* Ba3Zr2PbO9 (space group P-3m1): HSE a-axis length 5.960 Å, c lattice constant 7.302 Å, ρ 6.990 g/cm^3, mean NN distance 2.267 Å, average distance d_avg from Ba to the 12 nearest atoms 2.981 Å
* tetragonal Pt₂Si(101) contact on monoclinic Gd₃BiO₃(201̄), coincidence cell 2: r²SCAN+rVV10 with HSE06 band edges (remark: this method failed a lab check: a barrier's change between two metals on one substrate; 4f levels left out) n-type Schottky barrier height 0.912 eV, p-type Schottky barrier height -0.291 eV
* double perovskite Sr₂YbSbO₆, at 600 K: r²SCAN upper cut-off frequency enclosing 50% of the integrated spectral thermal conductivity κ(ω) for 100 nm grains 61 1/cm, upper cut-off frequency enclosing 90% of the integrated spectral thermal conductivity κ(ω) for 100 nm grains 202 1/cm
* Zr₄N₃ (space group P1̄, #2), titanium incorporated on the zirconium sublattice (Ti_{Zr}) (5-fold site), 1 in 16: optPBE-vdW electronic DOS in a window of about ±0.4 eV centered on the Fermi energy 0.397 states/eV per atom
* Hf₈CN₄ (space group R3̄m, #166): r²SCAN density of states at the Fermi energy 0.45 per eV per atom
* SrRhPdGa₂ (space group I4̄m2, #119): r²SCAN C_abs/V of a small sphere in water (400–700 nm) 24 μm²/μm³, C_abs/V of a small sphere in water (700–1350 nm) 6.0 μm²/μm³
* chalcopyrite copper gallium telluride (space group I4̄2d, #122), gallium antisite on the copper site (Ga_{Cu}), in the growth that favours it most: r²SCAN+rVV10 with HSE06 band edges (remark: further charges may be stable) formation energy (charge +2, Fermi level at VBM) 0.24 eV, formation energy (charge +1, Fermi level at VBM) 1.12 eV, formation energy (charge 0, Fermi level at VBM) 1.61 eV
* HoAs (space group Fm-3m): r²SCAN optical dielectric constant (real part, 633 nm) 8.0, imaginary relative permittivity (2nk) at 633 nm 11
* C₁₄H₁₂CoN₈ (space group P1̄, #2): r²SCAN+rVV10 principal component of the electric field gradient at the cobalt site -10.3 ×10²¹ V/m², asymmetry parameter η of the Co EFG tensor 0.30, magnitude of CQ(Co) 105 MHz, highest NQR transition frequency for Co 22.3 MHz
* Na2Mg(PO4)F (space group Pbcn): r²SCAN E_f -2.79 eV per atom
* C₂₂H₂₀F₄I₂N₄O₂ (space group P1̄, #2): r²SCAN+rVV10 first-order pressure coefficient of the electronic gap -62.1 meV/GPa, calculated band-gap deformation potential dE_g/d ln V 0.70 eV, calculated change in the smallest direct energy gap per unit volumetric strain 0.79 eV, modulus of hydrostatic compression 11.2 GPa
* Na₂ZnS₂ (space group Ibam, #72), holes: HSE06 + SOC maximum PF/τ at room temperature 13 ×10¹⁰ W/(m K² s), maximum PF/τ at 600 K 29 ×10¹⁰ W/(m K² s), maximum PF/τ at 900 K 36 ×10¹⁰ W/(m K² s)
* cubic SrTiO₃(100)/tetragonal AlGaAs₂(001) [zincblende (100)] interface, coincidence cell 2: r²SCAN+rVV10 W_sep 1.33 J/m^2, shortest film–substrate distance 1.86 Å, interface dipole potential step ΔV -0.558 eV
* Hf₂Zn₂Sn (space group Cmmm, #65): r²SCAN shear modulus G 66.0 GPa, E 167 GPa, Poisson ratio 0.27, ρ 11 g/cm^3, modulus of hydrostatic compression 120 GPa, elastic anisotropy index Aᵁ 0.38
* AgRhGeS₄ (space group Imma, #74), at 300 K: r²SCAN phonon thermal conductivity 5.1 W/(m K), phonon thermal conductivity of the isotopically pure crystal 5.1 W/(m K), lattice contribution to the thermal conductivity with 100 nm grains 2.9 W/(m K), lattice thermal diffusivity 2.6 mm²/s, isochoric heat capacity Cv 1.96 MJ/(m³ K), heat-capacity-weighted anharmonic linewidth-to-frequency ratio in percent 1.3
* cadmium telluride (space group P4₂/mnm, #136): r²SCAN+rVV10 shifted to the HSE06 gap calculated offset of the absorption onset above the band gap 0.05 eV, photon energy hν at the 10 per micron onset of direct absorption 2.96 eV, absorption coefficient at 589 nm from direct transitions 4.5 per μm, theoretical maximum power conversion efficiency of a 0.5 μm thick solar cell from direct absorption 27.2 %
* EuMg₂Au (space group Cmcm, #63): PBEsol+U electronic DOS in a window of about ±0.2 eV centered on the Fermi energy 0.561 states/eV per atom, degree of spin polarisation around EF 0.48 %, largest local spin magnetic moment μ_spin 6.769 μB
* Ca₂Cu₄SnSb₃ (space group P4̄m2, #115): r²SCAN reflection dip wavelength λ_dip 650 nm, R at the reflectance dip 38 %
* Zr6Zn5Al (space group Immm): r²SCAN reflectivity (450 nm) 55 %, reflectivity (550 nm) 58 %, reflectivity (633 nm) 57 %, reflectivity (650 nm) 56 %
* TaNb₄C₅ (space group Immm, #71), (105)-oriented surface: r²SCAN work function Φ 3.61 eV
* Si₁₂C₁₃P (space group I4̄, #82): r²SCAN lowest of the three principal plasma energies 3.29 eV, ratio of the two largest principal plasma energies (smaller/larger) 0.96, integrated solar absorptance A_sol of an optically flat surface 70 %, light transmittance τv of a layer of thickness 10 nm under daylight illumination 92 %, −ε1/ε2 at 633 nm 0.00, reflectance R at λ = 633 nm 11 %
* RbCeMnTe₃ (space group Cmcm, #63): r²SCAN+rVV10 E_f -1.30 eV per atom
* TiAu₂ (space group P2/m, #10): HSE calculated bandgap 0.00 eV
* La₈SbAs₃Te₄ (space group R3̄m, #166): r²SCAN+rVV10 absorptive part of the interband relative permittivity at 0.5 eV 12, absorptive part of the interband relative permittivity at 0.75 eV 6.3, absorptive part of the interband relative permittivity at 1 eV 2.8, absorptive part of the interband relative permittivity at 1.25 eV 1.3, absorptive part of the interband relative permittivity at 1.5 eV 0.91, absorptive part of the interband relative permittivity at 2 eV 2.7